CsMo6Te7 (cesium molybdenum telluride) [R-3, no. 148], (10-11) facet | RPBE | adsorption energy of H by RPBE 0.35 eV | adsorption energy of OH by RPBE 0.321 eV | adsorption energy of H less that of OH by RPBE 0.03 eV